{"compound": "ordered Mg0.5Cd0.5Se", "space_group": "I-42d, #122", "method": "PET-MAD-S 1.6 (machine-learned potential)", "shear modulus (Hill average) [GPa]": 16.89, "Young's modulus (Hill average) [GPa]": 45.32, "elastic constant C11 [GPa]": 60.55, "elastic constant C12 [GPa]": 41.28, "elastic constant C13 [GPa]": 41.22, "elastic constant C33 [GPa]": 61.22}